Computed values

| crystal | symmetry | theory | result |
|---|---|---|---|
| Sn₄SrNa₂ | C2/c, No. 15 | r²SCAN | cell volume V 851.5 Å³; number of formula units Z 4 |
| Cs2SiAsP | Ima2 | PET-OMAD-S (machine-learned potential) | conventional cell volume (Z = 4) 666.2 Å³ |
| Zn₃S₂Se | Imm2, No. 44 | Stillinger-Weber (force field) | conventional cell volume 252.2 Å³; number of formula units Z 2; volume per atom 21.02 Å³ |
| Ni₂PtY₃ | P4/mmm, No. 123 | MACE-MPA-0 (machine-learned potential) | volume of the unit cell 121.5 Å³; number of formula units Z 1; volume per atom 20.25 Å³ |
| Tb₂PbSe₄ | P2/m, No. 10 | r2SCAN+rVV10 | unit cell volume (7 atoms) 207.4 Å³; volume per atom 29.63 Å³ |
| PdPt₆Fe₅ | Cmmm, No. 65 | r²SCAN | conventional cell volume (24 atoms) 340.6 Å³ |
| Ti₂₄Ge₅N₂₁ | P3m1, No. 156 | r²SCAN | unit cell volume (50 atoms) 530.5 Å³ |
| Ga₂InZn₃Pd₃Rh₃ | Cmm2, No. 35 | r2SCAN+SOC | volume of the conventional unit cell 342.7 Å³; number of atoms in the cell 24; volume per atom 14.28 Å³ |
| LuN | Fm-3m | PET-OMAD-S (machine-learned potential) | volume of the unit cell 101.5 Å³; number of atoms in the cell 8; volume per atom 12.68 Å³ |
| Fe₂LuO₄ | R-3m, No. 166 | PBE+U | volume of the unit cell (hexagonal axes) 267.5 Å³; number of atoms in the cell 21; volume per atom 12.74 Å³ |
| NiPt₃Fe₂ | C2/m, No. 12 | N12 | cell volume V 159.1 Å³; number of atoms in the cell 12; volume per atom 13.26 Å³ |
| AlN | - | GGA-PBE | volume of the unit cell (Z = 2) 42.82 Å³ |
| Cu₃Pt₂Co | Pmmm, No. 47 | SevenNet-l3i5 (machine-learned potential) | cell volume (6 atoms) 78.09 Å³ |
| Re₂B | C2/m, No. 12 | r²SCAN | cell volume V (Z = 4) 139.0 Å³; volume per atom 11.58 Å³ |
| GaRhZr | P-62m, No. 189 | OFR2 | unit cell volume 149.2 Å³; number of formula units Z 3 |
| Al₂GaLa | Cmcm, No. 63 | r²SCAN | volume of the unit cell 353.8 Å³; number of atoms in the cell 16 |
| LaRbBr₄ | R-3m, No. 166 | HSEsol | volume of the conventional unit cell (hexagonal axes) 645.7 Å³; number of formula units Z 3 |
| Ta₈Si₇C | Fm-3m, No. 225 | PET-OMat-S (machine-learned potential) | volume of the conventional unit cell 1056 Å³; number of formula units Z 4 |
| BaZrRhAl | F-43m | B3LYP | unit cell volume 349.8 Å³; number of atoms in the cell 16 |
| AlCu₂Ti | P4mm, No. 99 | LDA | cell volume 51.94 Å³; number of atoms in the cell 4; volume per atom 12.99 Å³ |
| NiB | P21/m | GGA-PBEsol | cell volume 31.36 Å³; number of atoms in the cell 4; volume per atom 7.840 Å³ |
| LaPtPO | P-1 | r2SCAN+rVV10 | unit cell volume (48 atoms) 875.5 Å³; volume per atom 18.24 Å³ |
| InMgSrRb | F-43m, No. 216 | PET-OMat-S (machine-learned potential) | unit cell volume (16 atoms) 616.6 Å³ |
| α-FeSO₄ | - | r2SCAN+U | conventional cell volume 279.1 Å³; number of atoms in the cell 24 |